First-principles data

- Ta₂Cr₄SiC₄P (Pmma): DFT (r2SCAN) atomic volume 11.2 A^3/atom
- K2CAsPO7 (P21/m): DFT (r2SCAN) convex hull distance ΔE_hull 34 meV per atom, atomization energy per atom 4.87 eV atom⁻¹, volumetric mass density 2.53 g cm⁻³
- La₃CoGaS₇ (P6₃): DFT (r2SCAN) dE_g/dP -33.3 meV/GPa, theoretical V(dE_g/dV) 1.88 eV, theoretical hydrostatic deformation potential of the lowest direct gap (dE/d ln V) 1.27 eV, log-log slope of magnetic moment versus volume 0.20, bulk modulus B 56.5 GPa
- amorphous Si65Y27Al8 oxide: DFT (r2SCAN) (remark: a learned potential made the glass) static relative permittivity 7.43
- ThO₂ (111) [Fm3̄m] with a LaGa₂ (0001) [P6/mmm] overlayer: r2SCAN+rVV10 with HSE06 band edges (remark: this method failed a lab check: a barrier's change between two metals on one substrate) electron Schottky barrier 1.85 eV, hole Schottky barrier 4.18 eV
- Mg₅RhIn₂ (I4/mmm): DFT (r2SCAN) unscreened Drude ħω_p 6.42 eV, lowest principal unscreened plasma frequency 6.20 eV, ħω of the lowest plasmon 12.44 eV, Q_LSP (−ε′/ε″) at 633 nm 1.1, absorptance averaged over the solar spectrum in the opaque limit 23 %, visible transmittance T_vis at a film thickness of 10 nm 22 %
- non-crystalline 74.3SiO₂–8.6P₂O₅–11.4CaO–5.7Y₂O₃ (mol%): r2SCAN+rVV10 (remark: a learned potential made the glass; this method failed its lab check; its conductivities tend to be low) Allen-Feldman thermal conductivity at 100 K 0.407 W/(m·K), Allen-Feldman thermal conductivity at 150 K 0.542 W/(m·K), Allen-Feldman thermal conductivity at 200 K 0.634 W/(m·K), Allen-Feldman thermal conductivity at 250 K 0.700 W/(m·K), Allen-Feldman thermal conductivity at 400 K 0.820 W/(m·K), Allen-Feldman thermal conductivity at 500 K 0.865 W/(m·K)
- KPbInBr₆ (P3̄1c): r2SCAN+rVV10 convex hull distance ΔE_hull 32 meV per atom, atomization energy per atom 2.95 eV atom⁻¹, volumetric mass density 4.38 g cm⁻³, DFT+SOC formation energy -1.187 eV atom⁻¹
- Ca3AsN (Pnma), N on As's site, in the growth that favours it most: r2SCAN with HSE06 band edges defect formation energy at mid-gap 1.35 eV
- ZrPd₅In₄ (P4/mmm), (101)-oriented surface, 13.0 Å thick layer: hybrid DFT (HSE06) vacuum work function 4.35 eV
- stannite-type Cu₂ZnSiTe₄, temperature: 300: Boltzmann equation in r2SCAN average lattice thermal conductivity at 300 K from the Boltzmann transport equation with r2SCAN 8.59 W/(m·K), lattice thermal conductivity along the least conductive direction at 300 K (BTE, r2SCAN) 7.32 W/(m·K), ratio of maximum to minimum directional lattice thermal conductivity at 300 K from the Boltzmann transport equation with the r2SCAN functional 1.26, average relative linewidth ⟨Γ/ω⟩ at 300 K from the r2SCAN phonon Boltzmann equation 1.01 %, wave-like tunneling fraction of the lattice thermal conductivity at 300 K from the Boltzmann transport equation with r2SCAN 1.04 %
- double perovskite La₂ZnTiO₆: DFT (r2SCAN) G 76 GPa, modulus of elasticity 197 GPa